S2I2O11 [P21/c], F on O's site, site 4e at 0.08 0.67 0.68
functional: r2SCAN+rVV10 with HSE06 band edges
ZPL for capture of a valence-band hole (initial charge state -1): 2.68 eV
reorganisation energy λ for hole capture by a centre of charge -1: 1.20 eV
average phonon energy ⟨ħω⟩ for hole trapping at a defect of charge -1: 37 meV
classical activation energy for non-radiative capture of a hole by the defect with charge -1: 0.46 eV
vertical emission energy for radiative hole capture by the -1 state: 1.48 eV
emission FWHM at 300 K for hole capture in charge state -1: 0.63 eV

Al₂Au₃ [#62]
functional: r2SCAN
electronic DOS in a window of about ±0.4 eV centered on the Fermi energy: 0.218 states/eV per atom

Ba2Ag5Al5 [Cmmm]
functional: r2SCAN
G: 36 GPa
Young's modulus: 91 GPa

Pt₃RhNiW [#63]
functional: r2SCAN
DOS(E_F) (with SOC): 0.77 per eV per atom
cohesion energy calculated with SO coupling: 5.62 eV per atom

RuCo₂Ba₃O₉ [#8]
functional: r2SCAN+U shifted to the HSE06 gap
principal refractive index at 589 nm (9° from a): 2.43
refractive index at 589 nm in a direction 7° from the b axis: 2.46
RI at 589 nm (close to the ab-plane normal): 2.65

FrCdCmSe₃ [#63]
functional: r2SCAN+rVV10
hole effective mass along a: 0.61 m_0
hole effective mass along [001]: 2.8 m_0
hole effective mass along the b axis: 3.5 m_0

B3 calcium monotelluride, pressurized to 1.5 GPa
functional: QSGW
theoretical E_g^dir: 5.266 eV

LiS₂ [#205]
functional: r2SCAN+D4
volume: 18 Å^3/atom